Calculated properties

Formula & Space group & Theory & Result \\
\hline
Ga$_3$Co$_4$Zr & R$\bar{3}$m, no. 166 & DFT (r2SCAN) & energy above hull 48 meV/atom; cohesive energy 4.41 eV/atom; states at Fermi level 0.27 per eV per atom; unenhanced Sommerfeld coefficient 5.20 mJ/(mol K²); density 8.67 g/cm³ \\
Ir$_6$MnV & P4/mmm, no. 123 & DFT (r2SCAN) & energy above hull 9 meV/atom; cohesive energy 6.72 eV/atom; states at Fermi level 0.74 per eV per atom; unenhanced Sommerfeld coefficient 14.00 mJ/(mol K²); density 18.83 g/cm³; formation energy with spin-orbit coupling -0.395 eV/atom \\